Task: estimate the HSE06 + spin-orbit coupling result for p-type conduction in D022 tantalum trialuminide.
Answer: (PF/τ)_max (300 K) 11 ×10¹⁰ W/(m K² s), (PF/τ)_max (600 K) 15 ×10¹⁰ W/(m K² s) and (PF/τ)_max (900 K) 17 ×10¹⁰ W/(m K² s)

Task: estimate the r2SCAN + spin-orbit coupling result for n-type conduction in beta-vanadium pentoxide.
Answer: (PF/τ)_max (300 K) 9.5 ×10¹⁰ W/(m K² s), (PF/τ)_max (600 K) 23 ×10¹⁰ W/(m K² s) and (PF/τ)_max (900 K) 34 ×10¹⁰ W/(m K² s)

Q: What does r2SCAN + spin-orbit coupling give for n-type conduction in Ag2Cr2O7 (silver dichromate) (P-1) (remark: The undoped crystal's own electrons and holes change the coefficient by 10 μV/K or more up to 10¹⁸ per cm³ at 900 K, and the second set's often at heavier doping and lower temperature too. Those values hang on the gap, and on giving electrons and holes the same relaxation time. r2SCAN usually makes a gap too narrow. HSE06 gives these bands a gap of 2.42 eV; The electrons are so heavy that they may hop rather than move in bands, which the calculation assumes)?
A: The (PF/τ)_max (300 K) is 11 ×10¹⁰ W/(m K² s), the (PF/τ)_max (600 K) is 14 ×10¹⁰ W/(m K² s) and the (PF/τ)_max (900 K) is 14 ×10¹⁰ W/(m K² s).

Task: estimate the HSE06 + spin-orbit coupling result for p-type conduction in Cd2SnGeP4 (I-4).
Answer: (PF/τ)_max (300 K) 12 ×10¹⁰ W/(m K² s), (PF/τ)_max (600 K) 37 ×10¹⁰ W/(m K² s) and (PF/τ)_max (900 K) 65 ×10¹⁰ W/(m K² s)

Q: What does r2SCAN + spin-orbit coupling give for p-type conduction in BaTiO3 (barium titanate) (C222_1)?
A: The (PF/τ)_max (300 K) is 6.7 ×10¹⁰ W/(m K² s), the (PF/τ)_max (600 K) is 18 ×10¹⁰ W/(m K² s) and the (PF/τ)_max (900 K) is 25 ×10¹⁰ W/(m K² s).

Q: What does HSE06 + spin-orbit coupling give for n-type conduction in CaTi2SnO6 (Amm2)?
A: The (PF/τ)_max (300 K) is 11 ×10¹⁰ W/(m K² s), the (PF/τ)_max (600 K) is 19 ×10¹⁰ W/(m K² s) and the (PF/τ)_max (900 K) is 24 ×10¹⁰ W/(m K² s).

Q: What does r2SCAN + spin-orbit coupling give for electrons in AgCu2PS4 (Pmn21)?
A: The peak τ-scaled power factor σS²/τ at 300 K under the constraint abs(S) ≥ 100 μV K⁻¹ is 12 ×10¹⁰ W/(m K² s).

Q: What does r2SCAN + spin-orbit coupling give for p-type conduction in hexagonal Pd2Ge (P-62m) (remark: The undoped crystal's own electrons and holes change the coefficient by 10 μV/K or more up to 10²¹ per cm³ at 300 K, up to 10²¹ at 600 K and up to 10²¹ at 900 K, and the second set's often at heavier doping and lower temperature too. Those values hang on the overlap, and on giving electrons and holes the same relaxation time. HSE06 gives these bands no gap)?
A: The (PF/τ)_max (300 K) is 0.58 ×10¹⁰ W/(m K² s), the (PF/τ)_max (600 K) is 2.2 ×10¹⁰ W/(m K² s) and the (PF/τ)_max (900 K) is 4.5 ×10¹⁰ W/(m K² s).

Task: estimate the r2SCAN + spin-orbit coupling result for p-type conduction in LaAuSn (P6_3mc) (remark: The undoped crystal's own electrons and holes change the coefficient by 10 μV/K or more up to 10²⁰ per cm³ at 300 K, up to 10²⁰ at 600 K and up to 10²⁰ at 900 K, and the second set's often at heavier doping and lower temperature too. Those values, of which some even have their sign reversed, hang on the overlap, and on giving electrons and holes the same relaxation time. r2SCAN can close a real gap).
Answer: (PF/τ)_max (300 K) 4.4 ×10¹⁰ W/(m K² s), (PF/τ)_max (600 K) 14 ×10¹⁰ W/(m K² s) and (PF/τ)_max (900 K) 23 ×10¹⁰ W/(m K² s)

Task: estimate the r2SCAN + spin-orbit coupling result for holes in SmH3 (P-3c1) (remark: The undoped crystal's own electrons and holes change the coefficient by 10 μV/K or more up to 10¹⁸ per cm³ at 300 K, up to 10¹⁹ at 600 K and up to 10¹⁹ at 900 K, and the second set's often at heavier doping and lower temperature too. Those values hang on the gap, and on giving electrons and holes the same relaxation time. r2SCAN usually makes a gap too narrow. In the DFT code and without spin-orbit coupling, HSE06 gives these bands a gap of 0.43 eV).
Answer: (PF/τ)_max (300 K) 2.5 ×10¹⁰ W/(m K² s), (PF/τ)_max (600 K) 6.8 ×10¹⁰ W/(m K² s) and (PF/τ)_max (900 K) 12 ×10¹⁰ W/(m K² s)

Task: estimate the r2SCAN + spin-orbit coupling result for electrons in Ba2BiInS5 (Cmc21).
Answer: (PF/τ)_max (300 K) 10 ×10¹⁰ W/(m K² s), (PF/τ)_max (600 K) 19 ×10¹⁰ W/(m K² s) and (PF/τ)_max (900 K) 26 ×10¹⁰ W/(m K² s)

Task: estimate the HSE06 + spin-orbit coupling result for p-type conduction in YBiO3 (C2/m).
Answer: (PF/τ)_max (300 K) 10 ×10¹⁰ W/(m K² s), (PF/τ)_max (600 K) 19 ×10¹⁰ W/(m K² s) and (PF/τ)_max (900 K) 26 ×10¹⁰ W/(m K² s)

Task: estimate the r2SCAN + spin-orbit coupling result for n-type conduction in Ba2Hf3O8 (C2/m).
Answer: (PF/τ)_max (300 K) 11 ×10¹⁰ W/(m K² s), (PF/τ)_max (600 K) 27 ×10¹⁰ W/(m K² s) and (PF/τ)_max (900 K) 41 ×10¹⁰ W/(m K² s)

Q: What does HSE06 + spin-orbit coupling give for p-type conduction in YBS3 (P2_1/c)?
A: The (PF/τ)_max (300 K) is 10 ×10¹⁰ W/(m K² s), the (PF/τ)_max (600 K) is 25 ×10¹⁰ W/(m K² s) and the (PF/τ)_max (900 K) is 33 ×10¹⁰ W/(m K² s).

Task: estimate the r2SCAN + spin-orbit coupling result for n-type conduction in Ba3SnO (Imma) (remark: The undoped crystal's own electrons and holes change the coefficient by 10 μV/K or more up to 10¹⁹ per cm³ at 300 K, up to 10²⁰ at 600 K and up to 10²⁰ at 900 K, and the second set's often at heavier doping and lower temperature too. Those values, of which some even have their sign reversed, hang on the gap, and on giving electrons and holes the same relaxation time. r2SCAN can close a real gap).
Answer: peak τ-scaled power factor σS²/τ at 300 K under the constraint abs(S) ≥ 100 μV K⁻¹ 5.1 ×10¹⁰ W/(m K² s) and peak τ-scaled power factor σS²/τ at 600 K under the constraint abs(S) ≥ 100 μV K⁻¹ 12 ×10¹⁰ W/(m K² s)

Task: estimate the HSE06 + spin-orbit coupling result for n-type conduction in SbAsO4 (P2_1/m).
Answer: (PF/τ)_max (300 K) 17 ×10¹⁰ W/(m K² s), (PF/τ)_max (600 K) 47 ×10¹⁰ W/(m K² s) and (PF/τ)_max (900 K) 72 ×10¹⁰ W/(m K² s)

Q: What does r2SCAN + spin-orbit coupling give for p-type conduction in In5SnSb3Te (P1) (remark: The undoped crystal's own electrons and holes change the coefficient by 10 μV/K or more up to 10¹⁹ per cm³ at 300 K, up to 10¹⁹ at 600 K and up to 10²⁰ at 900 K, and the second set's often at heavier doping and lower temperature too. Those values, of which some even have their sign reversed, hang on the gap, and on giving electrons and holes the same relaxation time. r2SCAN usually makes a gap too narrow. HSE06 gives these bands a gap of 0.12 eV)?
A: The peak τ-scaled power factor σS²/τ at 600 K under the constraint abs(S) ≥ 100 μV K⁻¹ is 14 ×10¹⁰ W/(m K² s).

Task: estimate the r2SCAN + spin-orbit coupling result for holes in BaCuGaF6 (C2) (remark: The holes are so heavy that they may hop rather than move in bands, which the calculation assumes).
Answer: (PF/τ)_max (300 K) 5.4 ×10¹⁰ W/(m K² s), (PF/τ)_max (600 K) 3.9 ×10¹⁰ W/(m K² s) and (PF/τ)_max (900 K) 2.9 ×10¹⁰ W/(m K² s)

Q: What does r2SCAN + spin-orbit coupling give for p-type conduction in Sm3AuO6 (P-1)?
A: The (PF/τ)_max (300 K) is 11 ×10¹⁰ W/(m K² s), the (PF/τ)_max (600 K) is 19 ×10¹⁰ W/(m K² s) and the (PF/τ)_max (900 K) is 21 ×10¹⁰ W/(m K² s).

Q: What does HSE06 + spin-orbit coupling give for holes in Na2CrO4 (Cmcm)?
A: The (PF/τ)_max (300 K) is 10 ×10¹⁰ W/(m K² s), the (PF/τ)_max (600 K) is 20 ×10¹⁰ W/(m K² s) and the (PF/τ)_max (900 K) is 21 ×10¹⁰ W/(m K² s).

Q: What does HSE06 + spin-orbit coupling give for n-type conduction in HgCdO2 (R-3m)?
A: The (PF/τ)_max (300 K) is 2.6 ×10¹⁰ W/(m K² s), the (PF/τ)_max (600 K) is 7.4 ×10¹⁰ W/(m K² s) and the (PF/τ)_max (900 K) is 13 ×10¹⁰ W/(m K² s).

Task: estimate the r2SCAN + spin-orbit coupling result for holes in Li2SeO4·H2O (P21) (remark: The holes are so heavy that they may hop rather than move in bands, which the calculation assumes).
Answer: (PF/τ)_max (300 K) 5.7 ×10¹⁰ W/(m K² s), (PF/τ)_max (600 K) 5.0 ×10¹⁰ W/(m K² s) and (PF/τ)_max (900 K) 5.4 ×10¹⁰ W/(m K² s)

Q: What does r2SCAN + spin-orbit coupling give for p-type conduction in SnP2O7 (tin(IV) pyrophosphate) (P-1) (remark: The holes are so heavy that they may hop rather than move in bands, which the calculation assumes)?
A: The (PF/τ)_max (300 K) is 7.5 ×10¹⁰ W/(m K² s), the (PF/τ)_max (600 K) is 9.3 ×10¹⁰ W/(m K² s) and the (PF/τ)_max (900 K) is 9.2 ×10¹⁰ W/(m K² s).

Task: estimate the HSE06 + spin-orbit coupling result for n-type conduction in Ba2LuBiO6 (R-3).
Answer: (PF/τ)_max (300 K) 6.2 ×10¹⁰ W/(m K² s), (PF/τ)_max (600 K) 21 ×10¹⁰ W/(m K² s) and (PF/τ)_max (900 K) 37 ×10¹⁰ W/(m K² s)